* rhombohedral PaMn3Se6 (#146): r2SCAN DOS(EF) (with SOC) 0.37 per eV per atom
* rhombohedral ZnSr2SbO6 (#148): r2SCAN DOS(EF) (with SOC) 0.51 per eV per atom
* monoclinic Ir2Rh6Cr (#12): r2SCAN DOS(EF) (with SOC) 1.08 per eV per atom, E_coh (SOC) 5.38 eV/atom
* RhIrGe4 (C2/c): r2SCAN DOS(EF) (with SOC) 0.40 per eV per atom
* Sc2RhAu6 (C2/m): r2SCAN DOS(EF) (with SOC) 0.31 per eV per atom
* monoclinic AuY4TeS2 (#10): r2SCAN DOS(EF) (with SOC) 0.46 per eV per atom
* CoIr2Se6 (Pnnm): r2SCAN DOS(EF) (with SOC) 0.50 per eV per atom
* Pt2B (P21/c): r2SCAN DOS(EF) (with SOC) 0.27 per eV per atom, E_coh (SOC) 5.72 eV/atom
* Mg3Au13 (P4mm): r2SCAN DOS(EF) (with SOC) 0.26 per eV per atom
* hexagonal Ga3PtMg2 (#194): r2SCAN DOS(EF) (with SOC) 0.21 per eV per atom
* YScPtGa (Amm2): r2SCAN DOS(EF) (with SOC) 0.64 per eV per atom
* Sc2Hf3N4 (P-3m1): r2SCAN DOS(EF) (with SOC) 0.33 per eV per atom, E_coh (SOC) 6.91 eV/atom
* hexagonal Mn3Hf2Si (#194): r2SCAN DOS(EF) (with SOC) 0.66 per eV per atom, E_coh (SOC) 4.81 eV/atom
* hexagonal Zn3Ag2Ac (#191): r2SCAN DOS(EF) (with SOC) 0.50 per eV per atom
* monoclinic GaPt2Ge (#11): r2SCAN DOS(EF) (with SOC) 0.17 per eV per atom
* monoclinic CuPtCa2 (#11): r2SCAN DOS(EF) (with SOC) 0.34 per eV per atom, E_coh (SOC) 3.90 eV/atom
* orthorhombic PtPu (#63): r2SCAN DOS(EF) (with SOC) 1.10 per eV per atom
* orthorhombic GaIrCa (#62): r2SCAN DOS(EF) (with SOC) 0.46 per eV per atom
* Y4Pt (I4/m): r2SCAN DOS(EF) (with SOC) 0.56 per eV per atom, E_coh (SOC) 4.82 eV/atom
* rhombohedral Mn3W2Si (#166): r2SCAN DOS(EF) (with SOC) 0.51 per eV per atom, E_coh (SOC) 5.05 eV/atom
* monoclinic La6Ge3I5 (#12): r2SCAN+rVV10 DOS(EF) (with SOC) 0.23 per eV per atom
* tetragonal SnZrSb (#129): r2SCAN DOS(EF) (with SOC) 0.40 per eV per atom
* tetragonal Cu2YSb2O4Se2 (#139): r2SCAN+rVV10 DOS(EF) (with SOC) 0.18 per eV per atom
* ZnSn2Bi (R3m): r2SCAN+rVV10 DOS(EF) (with SOC) 0.37 per eV per atom
* orthorhombic ZrInMnTe3 (#63): r2SCAN+rVV10 DOS(EF) (with SOC) 0.39 per eV per atom
* Sc14HfIn (P4/mmm): r2SCAN DOS(EF) (with SOC) 1.24 per eV per atom
* tetragonal Al4Pt3NiY2 (#115): r2SCAN DOS(EF) (with SOC) 0.59 per eV per atom, E_coh (SOC) 5.32 eV/atom
* Sr2Pt3Al4Si (P-4m2): r2SCAN DOS(EF) (with SOC) 0.43 per eV per atom
* VIrAl2 (P4/mmm): r2SCAN DOS(EF) (with SOC) 0.63 per eV per atom, E_coh (SOC) 5.17 eV/atom
* tetragonal Al2Cu4TiHf (#123): r2SCAN DOS(EF) (with SOC) 0.34 per eV per atom, E_coh (SOC) 4.52 eV/atom
* orthorhombic Zn8CuIr2 (#71): r2SCAN DOS(EF) (with SOC) 0.33 per eV per atom, E_coh (SOC) 2.73 eV/atom
* BaAu12 (I4/mmm): r2SCAN DOS(EF) (with SOC) 0.24 per eV per atom